First-principles data

Q: What does r2SCAN give for Y3Pd2Si3 [Cmcm, no. 63]?
A: The average linear CTE at 100 K is 8.7 10⁻⁶/K, the average linear CTE at 200 K is 11.7 10⁻⁶/K, the average linear CTE at room temperature is 12.5 10⁻⁶/K, the average linear CTE at 400 K is 12.8 10⁻⁶/K, the average linear CTE at 500 K is 12.9 10⁻⁶/K and the average linear CTE at 700 K is 13.0 10⁻⁶/K.

Q: What does r2SCAN give for Mg2NF [I41/amd, no. 141]?
A: The average linear CTE at 100 K is 2.9 10⁻⁶/K, the average linear CTE at 200 K is 8.2 10⁻⁶/K, the average linear CTE at room temperature is 10.7 10⁻⁶/K, the average linear CTE at 400 K is 11.9 10⁻⁶/K, the average linear CTE at 500 K is 12.6 10⁻⁶/K and the average linear CTE at 700 K is 13.2 10⁻⁶/K.

Task: estimate the r2SCAN result for wurtzite-derived Zn2PN3.
Answer: average linear CTE at 1000 K 7.3 10⁻⁶/K and average linear CTE at 1300 K 7.5 10⁻⁶/K

Task: estimate the r2SCAN+rVV10 result for ordered W0.75Mo0.25Se2 [P-6m2, no. 187].
Answer: average linear CTE at 100 K 5.4 10⁻⁶/K, average linear CTE at 200 K 7.2 10⁻⁶/K, average linear CTE at room temperature 7.7 10⁻⁶/K, average linear CTE at 400 K 7.9 10⁻⁶/K, average linear CTE at 500 K 8.0 10⁻⁶/K and average linear CTE at 700 K 8.1 10⁻⁶/K

Task: estimate the r2SCAN result for ordered Sc1.5In0.5N [P63/mmc, no. 194].
Answer: average linear CTE at 100 K 3.8 10⁻⁶/K, average linear CTE at 200 K 7.0 10⁻⁶/K, average linear CTE at room temperature 8.4 10⁻⁶/K, average linear CTE at 400 K 9.1 10⁻⁶/K, average linear CTE at 500 K 9.4 10⁻⁶/K and average linear CTE at 700 K 9.7 10⁻⁶/K

Q: What does r2SCAN give for SrCu2O2 [I41/amd]?
A: The average linear CTE at 100 K is 9.6 10⁻⁶/K, the average linear CTE at 200 K is 12.9 10⁻⁶/K, the average linear CTE at room temperature is 14.0 10⁻⁶/K, the average linear CTE at 400 K is 14.5 10⁻⁶/K and the average linear CTE at 500 K is 14.7 10⁻⁶/K.

Q: What does r2SCAN+rVV10 give for AlSb (aluminium antimonide)?
A: The average linear CTE at 1000 K is 5.1 10⁻⁶/K and the average linear CTE at 1300 K is 5.2 10⁻⁶/K.

Q: What does r2SCAN give for B20 chromium monosilicide?
A: The average linear CTE at 100 K is 3.6 10⁻⁶/K, the average linear CTE at 200 K is 7.9 10⁻⁶/K, the average linear CTE at room temperature is 9.4 10⁻⁶/K, the average linear CTE at 400 K is 10.0 10⁻⁶/K, the average linear CTE at 500 K is 10.3 10⁻⁶/K and the average linear CTE at 700 K is 10.5 10⁻⁶/K.
Measurements on it find a linear thermal expansion coefficient of 11.3 10⁻⁶/K (cubic).

Task: estimate the r2SCAN result for YOF (yttrium oxide fluoride) [P21/c, no. 14].
Answer: average linear CTE at 100 K 1.8 10⁻⁶/K, average linear CTE at 200 K 5.3 10⁻⁶/K, average linear CTE at room temperature 6.9 10⁻⁶/K, average linear CTE at 400 K 7.6 10⁻⁶/K, average linear CTE at 500 K 8.0 10⁻⁶/K and average linear CTE at 700 K 8.3 10⁻⁶/K